Calculated properties

* alumotantite (aluminum tantalate), nickel substituting for tantalum, at the chemical potential limit most favorable to the defect: r²SCAN with HSE06 band edges (remark: further charges may be stable) defect formation energy at the valence band maximum (q = +1) 3.05 eV, defect formation energy at the valence band maximum (q = 0) 4.25 eV, defect formation energy at the valence band maximum (q = -1) 5.44 eV, defect formation energy at the valence band maximum (q = -2) 7.17 eV, defect formation energy at the valence band maximum (q = -3) 9.49 eV
* CsLaGe2Br8 (P-1, no. 2): HSE06 calculated Eg 3.70 eV
* Na2HBO2 (Cmcm, no. 63): r2SCAN mean atoms-in-molecules (AIM) charge on Na 0.87 e, mean atoms-in-molecules (AIM) charge on H -0.72 e, mean atoms-in-molecules (AIM) charge on B 2.27 e, mean atoms-in-molecules (AIM) charge on O -1.65 e
* SrCd2As2 (P-3m1, no. 164), electrons as charge carriers: r²SCAN+SOC (remark: The undoped crystal's own electrons and holes change the coefficient by 10 μV/K or more up to 10¹⁸ per cm³ at 900 K, and the second set's often at heavier doping and lower temperature too. Those values hang on the gap, and on giving electrons and holes the same relaxation time. r2SCAN usually makes a gap too narrow. HSE06 gives these bands a gap of 0.84 eV) thermopower S with 1e+18 carriers/cm³ at 900 K -414 μV K⁻¹, thermopower S with 1e+19 carriers/cm³ at 900 K -279 μV K⁻¹, thermopower S with 1e+20 carriers/cm³ at 900 K -127 μV K⁻¹
* BaLa2Ag2Sn2 (R-3m, no. 166): r2SCAN avg. Bader vol. (Ba) 31.7 Å^3, avg. Bader vol. (La) 24.0 Å^3, avg. Bader vol. (Ag) 27.4 Å^3, avg. Bader vol. (Sn) 37.9 Å^3
* HfSn4S6Se4 (P3m1, no. 156), -1.5% (0001) biaxial strain: PET-OMat-S+D3(BJ) (machine-learned potential) (remark: without LO-TO splitting) highest Γ-point phonon frequency 356 cm^-1
* BaCaSi (P4/nmm, no. 129): HSE06+SOC Seebeck coefficient Sa of the undoped material at room temperature -566 μV K⁻¹, Seebeck coefficient Sa of the undoped material at 600 K -292 μV K⁻¹, Seebeck coefficient Sa of the undoped material at 900 K -207 μV K⁻¹, intrinsic c-axis thermopower at room temperature -358 μV K⁻¹, intrinsic c-axis thermopower at 600 K -144 μV K⁻¹, intrinsic c-axis thermopower at 900 K 9 μV K⁻¹
* Ba6BiS2I3 (C2/m, no. 12): r²SCAN+rVV10 ρλ along the worst axis 42.2 ×10⁻¹⁶ Ω m²
* Sr2FeHfO6 (C2/m, no. 12): r²SCAN+U formation energy per atom -2.94 eV atom⁻¹
* C12H26N2O10 (P-1, no. 2): r²SCAN+rVV10 N 2p orbital occupancy per atom 3.9, occupied N 2p band centre relative to the VBM -6.70 eV
* La2MnO6 (C2/c, no. 15): r²SCAN+U net spin moment 0.00 Bohr magnetons per atom
* Sr2Au4Zn3Ge (P-4m2): r2SCAN K0 77 GPa